Measured properties

formula, source, volume of the conventional unit cell
"Li3As (DO18, P63/mmc, 8 atoms per cell)", experimental, "131.3 Å³, or 16.41 Å³ per atom"